Calculated properties

BiInSb2Te6 (Pm), sheet, 2 layers | r2SCAN+D3(BJ) (remark: doubtful) | valence band maximum below the vacuum level: 5.02 eV
TaHfTe4 (C2/m) | r2SCAN+rVV10 | elastic constant C44: 27.1 GPa | elastic constant C55: 19.7 GPa | elastic constant C66: 23.0 GPa | elastic constant C15: -2.8 GPa | elastic constant C25: -5.4 GPa | elastic constant C35: -14.8 GPa
Zn2HgMg2Te5 (R3m) | GGA-PBEsol | me*: 0.07 m_0
SnCoMg (P4/nmm) | r²SCAN | ρλ product along the least favorable axis: 37.5 ×10⁻¹⁶ Ω m²
CH4N5Cl (Cc) | HSE | calculated bandgap energy: 4.99 eV
Cu2YGdO2S2 (P4mm) | r²SCAN | ab-plane effective electron mass: 0.34 m_0 | electron effective mass along c: 0.62 m_0
NaReO4 (I41/a), electrons | HSE06+SOC | thermoelectric power at 600 K and a carrier density of 1e+18 cm⁻³: -720 μV K⁻¹ | thermoelectric power at 600 K and a carrier density of 1e+19 cm⁻³: -522 μV K⁻¹ | thermoelectric power at 600 K and a carrier density of 1e+20 cm⁻³: -325 μV K⁻¹ | thermoelectric power at 600 K and a carrier density of 1e+21 cm⁻³: -138 μV K⁻¹
4H-SiC (P63mc), F on C's site next to Ti on Si's site | r²SCAN | transition level ε(+3/+1) measured from the VBM: 0.63 eV | transition level ε(+1/0) measured from the VBM: 1.62 eV | transition level ε(0/-1) measured from the VBM: 2.19 eV
glassy (SiO2)0.78(Ta2O5)0.22 | HSE (remark: a learned potential made the glass) | calculated gap with tail states: 5.264 eV
WTaN (P31m), S at the N position (S(N)) (site 2 of 2), 1 out of 9 | DFT-LDA | density of states within about 0.4 eV of the Fermi energy: 0.504 states/eV per atom
C13H10ClN3O3 (P-1) | r2SCAN+rVV10 shifted to the HSE06 gap | static index of refraction (electronic only): 1.84 | optical permittivity ε_opt: 3.38 | refractive index n (λ = 589 nm): 1.90 | long-wavelength birefringence: 0.346 | birefringence Δn at 589 nm: 0.394 | reciprocal dispersive power: 17
MoW3Se2S6 (P-6m2) | r2SCAN and r2SCAN+rVV10 | highest polar LO phonon frequency: 468 1/cm
Zn3Co (P63/mmc) | r²SCAN | energy width ΔE of the hyperbolic window: 0.00 eV | average imaginary part of the interband relative permittivity (800–2500 nm): 49
TcNi6Ga (P4/mmm) | r²SCAN | calculated density: 9.60 g/cm³ | E_hull (compound itself excluded from the hull): 60 meV atom⁻¹ | E_coh: 4.73 eV/atom | density of states at the Fermi level: 0.72 per eV per atom
ScTlTe2 (R-3m) | r2SCAN+rVV10 | per-axis rms displacement of Tl atoms from equilibrium at 298 K: 0.151 Å | per-axis rms displacement of Sc atoms from equilibrium at 298 K: 0.104 Å | per-axis rms displacement of Te atoms from equilibrium at 298 K: 0.101 Å
MnGd2SbO7 (Imma) | r2SCAN+U | energy above the hull (EAH): 9 meV atom⁻¹ | calculated density: 7.29 g/cm³ | spin-orbit-corrected formation energy per atom: -2.814 eV/atom
AuBiOS (P21) | r2SCAN shifted to the HSE06 gap+SOC | n(589 nm) at 49° from c: 3.32 | refractive index nb at 589 nm: 3.56 | principal refractive index at 589 nm (41° from a): 3.72
RhTaTe4 (Pmn21) | r2SCAN+rVV10 | elastic constant C11: 102 GPa | elastic constant C12: 33.5 GPa | elastic constant C13: 19.8 GPa | elastic constant C22: 108 GPa | elastic constant C23: 16.9 GPa | elastic constant C33: 36.9 GPa
BaTe (P63/mmc), Te vacancy | r2SCAN+rVV10 with HSE06 band edges (remark: further charges may be stable) | zero-phonon line (ZPL) for electron capture at q = +2: 1.09 eV | relaxation energy for electron capture in charge state +2: 0.38 eV | average phonon energy for electron capture in charge state +2: 12 meV | lower bound on the Huang–Rhys factor S for electron capture in charge state +2: 30.5 | classical ΔEb for nonradiative electron capture at charge +2: 0.34 eV | luminescence band maximum for radiative capture of an electron by the defect with charge +2: 0.71 eV
RhAg2KCl6 (R-3) | r2SCAN+rVV10 | me* (DOS): 15 m_0 | effective density of states for electrons at T = 300 K: 1.5e+21 cm⁻³ | gap to the next-higher conduction band: 0.00 eV | effective mass (holes): 4.2 m_0 | hole density-of-states effective mass: 12 m_0 | effective density of states in the valence band at 300 K: 1.1e+21 cm⁻³
Sc4PSe3 (Cmmm) | r²SCAN | main component Vzz of the EFG tensor at P: -0.27 ×10²¹ V/m² | P quadrupolar asymmetry parameter ηQ: 0.88
molybdenite (MoS2) (P63/mmc), sulfur divacancy (V(S)–V(S)) | HSE | μ_spin(q = 0): 0 μ_B
GaAg4Ca (F-43m) | r²SCAN | L*: 89 | CIELAB a*: -5 | CIELAB yellow-blue coordinate b*: 7 | chroma (C*ab): 8
Pd2SbTe (P-6m2) | r²SCAN | Sb NQCC (absolute value): 135 MHz | highest ν_NQR(Sb): 40.5 MHz | main component Vzz of the EFG tensor at Te: 2.80 ×10²¹ V/m² | Te quadrupolar asymmetry parameter ηQ: 0.00